Computed values

When rhombohedral calcium silver selenide (CaAgSe2) in R3m is calculated with r2SCAN, the average volume per atom is 24.6 Å³/atom.
We ran r2SCAN+SOC on Cu2C3N3H3I2 in Cmc21 (remark: The undoped crystal's own electrons and holes change the coefficient by 10 μV/K or more up to 10¹⁹ per cm³ at 900 K, and the second set's often at heavier doping and lower temperature too. Those values hang on the gap, and on giving electrons and holes the same relaxation time. r2SCAN usually makes a gap too narrow. HSE06 gives these bands a gap of 2.00 eV) and found that its σ/τ at zero doping and T = 600 K is 0.00045 ×10¹⁸ per Ω m s and its σ/τ at zero doping and T = 900 K is 0.019 ×10¹⁸ per Ω m s.